When Sn₂Cd₃STe₄ (R3m) is calculated with PBEsol, the cell volume V (hexagonal axes) is 1031 Å³ and the number of formula units Z is 3.
When anatase TiO2 (I41/amd) is calculated with PBEsol, the conventional cell volume (Z = 4) is 136.0 Å³.